## monoclinic Ti8PdSn2 [C2/m, #12]
DFT (r2SCAN) results
net magnetic moment μ: 0.00 Bohr magnetons per atom

## CsCl-type indium monotelluride(111) surface, terminated by half a layer of Te over In
r2SCAN+rVV10 results
direction-averaged surface stress (tensile positive): 0.5 N/m

## Sc2Se3 [Fddd], Sc 2p3/2 core level
hybrid DFT (HSE06) results
core-level binding energy referenced to the VBM: 399.44 eV

## a-Ge0.28As0.27Te0.26S0.19
r2SCAN+rVV10 results
remark: a learned potential made the glass; its conductivities tend to be high
Cahill-Pohl minimum thermal conductivity at 300 K: 0.33 W/(m·K)
high-temperature limit of the Cahill-Pohl minimum thermal conductivity: 0.34 W/(m·K)
longitudinal sound velocity: 2.68 km/s
transverse sound velocity: 1.50 km/s